Computed values

GdHBr (R-3m, rhombohedral) by r2SCAN+rVV10 => crystal density 6.33 g/cm3, formation energy with respect to competing phases -49 meV atom⁻¹, E_coh 4.12 eV/atom, density of states at the Fermi level 0.11 per eV per atom
CoPtP (P4/nmm) by DFT-PBEsol => electron-phonon resistivity at room temperature along the direction of highest conductivity 21.26 μΩ·cm, resistivity anisotropy ρ_max/ρ_min 1.25, phonon-limited electrical resistivity at 77 K from the Ziman formula 4.33 μΩ·cm, phonon-limited temperature coefficient of resistivity α (300 K) 0.37 % per K, electron momentum relaxation time at room temperature (Drude model) 30.7 fs, plasma frequency (PBEsol) 2.55 eV
LiAgO2 (lithium silver oxide) (Pnma, orthorhombic) by DFT-r2SCAN => ΔEf -0.82 eV/atom
LiScS2 (lithium scandium sulfide) (R-3m, rhombohedral), pressurized to 8 GPa by DFT-PBEsol => volume strain εV -10.01 %